At the r2SCAN+rVV10 level, SrBiAuTe$_3$ (P2$_1$/m) shows a mean Bader effective charge Q$_B$ of Sr of 1.48 e, a mean Bader effective charge Q$_B$ of Bi of 0.89 e, a mean Bader effective charge Q$_B$ of Au of -0.33 e and a mean Bader effective charge Q$_B$ of Te of -0.68 e. At the r2SCAN+rVV10 level, Rh$_2$PtGeBi$_2$ (P6$_3$/mmc) shows an average volume per atom of 20 Å3/atom. According to r²SCAN, Er$_3$GaS$_6$ (Cmc2$_1$) has a hole Fröhlich coupling constant of 1.55, a h⁺ polaron binding energy of 57 meV, a hole polaron effective mass of 0.94 m_0 and a mean polar LO phonon energy of 36 meV. At the HSE level, Mg substituting for Ti neighboring Mg substituting for Ti (Mg$_\text{Ti}$–Mg$_\text{Ti}$) in anatase TiO$_2$ (remark: shallow levels aren't counted) shows a lower limit of the stable charge-state range of -4 e. According to r²SCAN, CeFeSb$_2$ (C2/m) has a first-neighbor distance r(Fe–Fe) of 2.67 Å, a Fe–Sb nearest-neighbor distance of 2.71 Å, a first-neighbor distance r(Sb–Sb) of 3.01 Å and a Ce–Sb nearest-neighbor distance of 3.24 Å. At the r2SCAN+U level, Ba$_4$Mn$_3$TiO$_{12}$ (R$\bar{3}$m) (600 K) shows a 50% thermal conductivity accumulation frequency at 100 nm grain size of 70 cm⁻¹ and a 90% thermal conductivity accumulation frequency at 100 nm grain size of 322 cm⁻¹. According to r²SCAN, MnHf$_4$S$_8$ (R$\bar{3}$m) has a V$_{zz}$ at the Mn nucleus of 0.55 ×10²¹ V/m², an EFG asymmetry parameter η at the Mn site of 0.65, an unsigned quadrupole coupling constant (QCC) of Mn of 4.36 MHz and a highest Mn NQR frequency of 1.22 MHz. At the r2SCAN+rVV10 shifted to the HSE06 gap level, NaHAt (P$\bar{1}$) shows a principal refractive index at 589 nm (11° from a) of 1.87, an index of refraction at 589 nm along a principal axis tilted 20° from b of 1.87 and an index of refraction at 589 nm for light polarized 9° from the c-axis of 1.92. According to GGA-PBEsol, K2NaLiS2 (P-4m2) has a lowest zone-centre optic mode frequency (negative when imaginary) of 92.92 cm⁻¹, an average high-frequency dielectric constant of 3.648, an isotropically averaged refractive index n(λ → ∞) of 1.910 and a birefringence (n$_e$ − n$_o$) of -0.008. At the r²SCAN level, the (111) surface of FeCo2B (Pnma) shows a work function φ of 4.5 eV. According to r2SCAN+U, the (11-20) surface of La2FeAlO6 (R-3) (ending in O over O and O) has a sphere-integrated magnetic moment of the topmost iron atoms of 3.81 μB. According to HSE, the (10-10) surface of Pb3CdS2Se2 (R-3m) (3.6 Å film) has a computed band gap of 0.7 eV.